Calculated properties

[r2SCAN] CaY2Al6 [P6/mmm]: electrons per atom (filled shells, Y 4d) = 2.3, band centre from the Fermi level (filled shells, Y 4d) = -2.05 eV, electrons per atom (filled shells, Al 3p) = 2.3, band centre from the Fermi level (filled shells, Al 3p) = -2.67 eV
[r2SCAN] Sr2Ca5Al2 [Cmce]: electrons per atom (filled shells, Al 3p) = 3.3, band centre from the Fermi level (filled shells, Al 3p) = -1.32 eV
[r2SCAN] orthorhombic LaMn2GeN [Cmcm]: electrons per atom (filled shells, Ge 4s) = 1.4, band centre from the valence band top (filled shells, Ge 4s) = -9.23 eV, electrons per atom (filled shells, Ge 4p) = 3.5, band centre from the valence band top (filled shells, Ge 4p) = -2.94 eV, electrons per atom (filled shells, N 2p) = 4.2, band centre from the valence band top (filled shells, N 2p) = -3.88 eV
[r2SCAN] Mg2In2Sn3 [Cmmm]: electrons per atom (filled shells, In 5s) = 1.3, band centre from the Fermi level (filled shells, In 5s) = -5.24 eV, electrons per atom (filled shells, In 5p) = 2.3, band centre from the Fermi level (filled shells, In 5p) = -3.07 eV, electrons per atom (filled shells, Sn 5s) = 1.7, band centre from the Fermi level (filled shells, Sn 5s) = -6.66 eV
[r2SCAN+rVV10] hexagonal Y2BiAs [P63/mmc]: electrons per atom (filled shells, Y 4d) = 1.9, electrons per atom (filled shells, Bi 6s) = 1.6, band centre from the Fermi level (filled shells, Bi 6s) = -10.55 eV, electrons per atom (filled shells, Bi 6p) = 3.8, band centre from the Fermi level (filled shells, Bi 6p) = -2.00 eV, electrons per atom (filled shells, As 4s) = 1.5
[r2SCAN] K2Pd(OH)6 [R-3]: electrons per atom (filled shells, H 1s) = 0.3, band centre from the valence band top (filled shells, H 1s) = -5.55 eV
[r2SCAN] orthorhombic ScNiRh [Imma]: electrons per atom (filled shells, Sc 3d) = 1.8, band centre from the Fermi level (filled shells, Sc 3d) = -2.42 eV, electrons per atom (filled shells, Ni 3d) = 8.8, band centre from the Fermi level (filled shells, Ni 3d) = -2.03 eV, electrons per atom (filled shells, Rh 4d) = 8.4, band centre from the Fermi level (filled shells, Rh 4d) = -2.98 eV
[r2SCAN+rVV10] Na4Ba3P4 [Immm]: electrons per atom (filled shells, Ba 5p) = 6.0, band centre from the valence band top (filled shells, Ba 5p) = -13.51 eV, electrons per atom (filled shells, P 3p) = 4.7, band centre from the valence band top (filled shells, P 3p) = -1.47 eV
[r2SCAN] YAg8Al4 [I4/mmm]: electrons per atom (filled shells, Y 4d) = 2.1, band centre from the Fermi level (filled shells, Y 4d) = -2.27 eV, electrons per atom (filled shells, Ag 4d) = 9.8, band centre from the Fermi level (filled shells, Ag 4d) = -5.38 eV, electrons per atom (filled shells, Al 3p) = 2.7, band centre from the Fermi level (filled shells, Al 3p) = -3.53 eV
[r2SCAN] rhombohedral Li8ThSe6 [R-3]: electrons per atom (filled shells, Th 6d) = 2.3, electrons per atom (filled shells, Th 5f) = 0.7, band centre from the valence band top (filled shells, Th 5f) = -0.74 eV, electrons per atom (filled shells, Se 4p) = 5.1, band centre from the valence band top (filled shells, Se 4p) = -1.23 eV
[r2SCAN] orthorhombic La2Rh4Ge3 [Cmce]: electrons per atom (filled shells, Ge 4s) = 1.3, band centre from the Fermi level (filled shells, Ge 4s) = -9.26 eV, electrons per atom (filled shells, Ge 4p) = 2.7, band centre from the Fermi level (filled shells, Ge 4p) = -3.61 eV
[r2SCAN+rVV10] tetragonal Ba2Cu [I4/mmm]: electrons per atom (filled shells, Ba 5p) = 6.0, band centre from the Fermi level (filled shells, Ba 5p) = -14.30 eV, electrons per atom (filled shells, Cu 3d) = 9.9, band centre from the Fermi level (filled shells, Cu 3d) = -2.73 eV
[r2SCAN] trigonal CsKSnF6 [P312]: electrons per atom (filled shells, Sn 5p) = 0.7, band centre from the valence band top (filled shells, Sn 5p) = -2.34 eV, electrons per atom (filled shells, F 2p) = 5.7, band centre from the valence band top (filled shells, F 2p) = -0.85 eV
[r2SCAN+rVV10] triclinic C10H12F6NO2P [P-1]: electrons per atom (filled shells, C 2p) = 2.8, band centre from the valence band top (filled shells, C 2p) = -5.38 eV, electrons per atom (filled shells, H 1s) = 0.6, band centre from the valence band top (filled shells, H 1s) = -6.33 eV, electrons per atom (filled shells, P 3p) = 0.8, band centre from the valence band top (filled shells, P 3p) = -8.41 eV
[r2SCAN] orthorhombic Fe5Pd6Cu [Immm]: electrons per atom (filled shells, Fe 3d) = 6.5, band centre from the Fermi level (filled shells, Fe 3d) = -3.43 eV, electrons per atom (filled shells, Pd 4d) = 9.3, band centre from the Fermi level (filled shells, Pd 4d) = -3.50 eV, electrons per atom (filled shells, Cu 3d) = 9.8, band centre from the Fermi level (filled shells, Cu 3d) = -2.59 eV
[r2SCAN] MgZr2Ir2 [Immm]: electrons per atom (filled shells, Zr 4d) = 3.1, band centre from the Fermi level (filled shells, Zr 4d) = -2.58 eV, electrons per atom (filled shells, Ir 5d) = 8.1, band centre from the Fermi level (filled shells, Ir 5d) = -3.07 eV
[r2SCAN+rVV10] orthorhombic NH4HCO3 [Pccn]: electrons per atom (filled shells, C 2p) = 1.4, band centre from the valence band top (filled shells, C 2p) = -5.61 eV, electrons per atom (filled shells, H 1s) = 0.5, band centre from the valence band top (filled shells, H 1s) = -7.07 eV, electrons per atom (filled shells, O 2p) = 4.8, band centre from the valence band top (filled shells, O 2p) = -2.98 eV
[r2SCAN] cubic V6SnAs [Pm-3]: electrons per atom (filled shells, V 3d) = 4.1, band centre from the Fermi level (filled shells, V 3d) = -1.39 eV, electrons per atom (filled shells, Sn 5s) = 1.3, band centre from the Fermi level (filled shells, Sn 5s) = -8.74 eV, electrons per atom (filled shells, Sn 5p) = 3.2, band centre from the Fermi level (filled shells, Sn 5p) = -3.43 eV
[r2SCAN+rVV10] Sn5GeSb4 [I4/mmm]: electrons per atom (filled shells, Sn 5s) = 1.6, band centre from the Fermi level (filled shells, Sn 5s) = -6.89 eV, electrons per atom (filled shells, Sn 5p) = 2.3, band centre from the Fermi level (filled shells, Sn 5p) = -3.50 eV, electrons per atom (filled shells, Ge 4s) = 1.6, band centre from the Fermi level (filled shells, Ge 4s) = -7.88 eV
[r2SCAN] orthorhombic perovskite barium lead oxide: electrons per atom (filled shells, O 2p) = 5.1, band centre from the valence band top (filled shells, O 2p) = -1.41 eV
[r2SCAN+rVV10] monoclinic RbK3Th2Te6 [C2/m]: electrons per atom (filled shells, Rb 4p) = 6.0, band centre from the valence band top (filled shells, Rb 4p) = -10.38 eV, electrons per atom (filled shells, K 3p) = 6.0, band centre from the valence band top (filled shells, K 3p) = -13.70 eV, electrons per atom (filled shells, Th 6d) = 2.4, electrons per atom (filled shells, Th 5f) = 0.6
[r2SCAN+rVV10] monoclinic C10H20ClNO3 [Cc]: electrons per atom (filled shells, C 2p) = 2.9, band centre from the valence band top (filled shells, C 2p) = -4.47 eV, electrons per atom (filled shells, H 1s) = 0.7, band centre from the valence band top (filled shells, H 1s) = -4.72 eV, electrons per atom (filled shells, O 2p) = 4.7, band centre from the valence band top (filled shells, O 2p) = -3.32 eV
[r2SCAN] orthorhombic LuRuGe [Pnma]: electrons per atom (filled shells, Ge 4s) = 1.3, band centre from the Fermi level (filled shells, Ge 4s) = -9.23 eV, electrons per atom (filled shells, Ge 4p) = 2.8, band centre from the Fermi level (filled shells, Ge 4p) = -3.32 eV
[r2SCAN] LaFe4B4 [P42/n]: electrons per atom (filled shells, B 2p) = 2.6, band centre from the Fermi level (filled shells, B 2p) = -4.11 eV
[r2SCAN] tetragonal Ti9InAl2 [P4/mmm]: electrons per atom (filled shells, Al 3p) = 2.6, band centre from the Fermi level (filled shells, Al 3p) = -2.49 eV
[r2SCAN] cubic HfFeIrAl [F-43m]: electrons per atom (filled shells, Al 3p) = 2.4, band centre from the valence band top (filled shells, Al 3p) = -3.70 eV
[r2SCAN+rVV10] triclinic K4Ta2S11 [P-1]: electrons per atom (filled shells, K 3p) = 6.0, band centre from the valence band top (filled shells, K 3p) = -13.20 eV, electrons per atom (filled shells, Ta 5d) = 3.7, electrons per atom (filled shells, S 3p) = 4.5, band centre from the valence band top (filled shells, S 3p) = -2.71 eV
[r2SCAN] Co3PdGa4 [Pmmm]: electrons per atom (filled shells, Co 3d) = 8.0, band centre from the Fermi level (filled shells, Co 3d) = -2.11 eV, electrons per atom (filled shells, Pd 4d) = 9.3, band centre from the Fermi level (filled shells, Pd 4d) = -4.36 eV, electrons per atom (filled shells, Ga 4s) = 1.0, band centre from the Fermi level (filled shells, Ga 4s) = -7.96 eV
[r2SCAN] Sr2SnO4 [Pbam]: electrons per atom (filled shells, Sn 5s) = 0.7, band centre from the valence band top (filled shells, Sn 5s) = -5.29 eV, electrons per atom (filled shells, Sn 5p) = 0.9, band centre from the valence band top (filled shells, Sn 5p) = -2.78 eV, electrons per atom (filled shells, O 2p) = 5.2, band centre from the valence band top (filled shells, O 2p) = -1.19 eV
[r2SCAN] orthorhombic Y2ZnGa3 [Fmmm]: electrons per atom (filled shells, Y 4d) = 2.2, band centre from the Fermi level (filled shells, Y 4d) = -2.14 eV, electrons per atom (filled shells, Zn 3d) = 9.9, band centre from the Fermi level (filled shells, Zn 3d) = -7.60 eV, electrons per atom (filled shells, Ga 4s) = 1.1, band centre from the Fermi level (filled shells, Ga 4s) = -7.01 eV
[r2SCAN+U] tetragonal CeMn2UO8 [I-4]: electrons per atom (filled shells, Ce 5d) = 1.4, band centre from the valence band top (filled shells, Ce 5d) = -3.69 eV, electrons per atom (filled shells, Ce 4f) = 0.8, band centre from the valence band top (filled shells, Ce 4f) = -1.99 eV, electrons per atom (filled shells, Mn 3d) = 4.9, band centre from the valence band top (filled shells, Mn 3d) = -3.57 eV
[r2SCAN+rVV10] W2MoTe6 [P3m1]: electrons per atom (filled shells, Te 5p) = 4.1, band centre from the valence band top (filled shells, Te 5p) = -3.20 eV